Simulation summary

| compound | symmetry | method | result |
|---|---|---|---|
| C1 N3 Zr4 | R-3m | DFT (r2SCAN) | crystal elongation from the Wulff construction 1; equilibrium morphology flatness 1.004; area fraction of the dominant facet family in the Wulff shape 96 %; average surface energy of the equilibrium crystal shape 1.63 J/m2; E_form (5 nm NP) -1.545 eV atom⁻¹; degree of sphericity of the equilibrium crystal habit 0.81 |
| BaCu₃O₄ (barium copper oxide) | Cmmm | DFT (r2SCAN) | crystal elongation from the Wulff construction 1.06; equilibrium morphology flatness 1.625; area fraction of the dominant facet family in the Wulff shape 54 %; average surface energy of the equilibrium crystal shape 0.74 J/m2; E_form (5 nm NP) -1.212 eV atom⁻¹; degree of sphericity of the equilibrium crystal habit 0.88 |
| Mg₃Pd₄Si (magnesium palladium silicide) | I4/mmm | r2SCAN+rVV10 | crystal elongation from the Wulff construction 1.02; equilibrium morphology flatness 1; average surface energy of the equilibrium crystal shape 1.366 J/m2; E_form (5 nm NP) -0.506 eV atom⁻¹; degree of sphericity of the equilibrium crystal habit 0.93 |
| Zr₃AlC (zirconium aluminum carbide) | Cmcm | DFT (r2SCAN) | crystal elongation from the Wulff construction 1.07; equilibrium morphology flatness 1.12; area fraction of the dominant facet family in the Wulff shape 28 %; average surface energy of the equilibrium crystal shape 1.96 J/m2; E_form (5 nm NP) -0.397 eV atom⁻¹; degree of sphericity of the equilibrium crystal habit 0.94 |
| Ga8BiAs7 | F-43m | r2SCAN+rVV10 | crystal elongation from the Wulff construction 1; equilibrium morphology flatness 1; area fraction of the dominant facet family in the Wulff shape 84 %; average surface energy of the equilibrium crystal shape 0.76 J/m2; E_form (5 nm NP) -0.204 eV atom⁻¹; degree of sphericity of the equilibrium crystal habit 0.93 |
| AlTiN₂ (aluminum titanium nitride) | R-3m | DFT (r2SCAN) | crystal elongation from the Wulff construction 1.02; equilibrium morphology flatness 1; area fraction of the dominant facet family in the Wulff shape 98 %; average surface energy of the equilibrium crystal shape 1.52 J/m2; E_form (5 nm NP) -1.445 eV atom⁻¹; degree of sphericity of the equilibrium crystal habit 0.81 |
| Ti₃PdO (titanium palladium oxide) | Cmcm | DFT (r2SCAN) | crystal elongation from the Wulff construction 1.1; equilibrium morphology flatness 1; area fraction of the dominant facet family in the Wulff shape 33 %; average surface energy of the equilibrium crystal shape 1.925 J/m2; E_form (5 nm NP) -1.195 eV atom⁻¹; degree of sphericity of the equilibrium crystal habit 0.95 |
| Ba4 Ge2 O1 | P2₁/m | r2SCAN+rVV10 | crystal elongation from the Wulff construction 1.169; equilibrium morphology flatness 1.39; area fraction of the dominant facet family in the Wulff shape 19 %; average surface energy of the equilibrium crystal shape 0.49 J/m2; E_form (5 nm NP) -1.074 eV atom⁻¹; degree of sphericity of the equilibrium crystal habit 0.93 |
| CaCuGe₂ (calcium copper germanide) | Cmcm | DFT (r2SCAN) | crystal elongation from the Wulff construction 1.24; equilibrium morphology flatness 1.12; average surface energy of the equilibrium crystal shape 0.82 J/m2; E_form (5 nm NP) -0.321 eV atom⁻¹; degree of sphericity of the equilibrium crystal habit 0.93 |
| ordered In₀.₁₂₅Ga₀.₈₇₅Sb | F-43m | r2SCAN+rVV10 | crystal elongation from the Wulff construction 1; equilibrium morphology flatness 1; average surface energy of the equilibrium crystal shape 0.68 J/m2; E_form (5 nm NP) -0.040 eV atom⁻¹; degree of sphericity of the equilibrium crystal habit 0.95 |